PBEsol run on VPd2NiGe2 (P21/m) finished: volume of the conventional unit cell = 165.5 Å³, number of atoms in the cell = 12
SevenNet-l3i5 (machine-learned potential) run on Li3PTe4 (I-43m) finished: volume of the conventional unit cell = 404.9 Å³, number of formula units Z = 2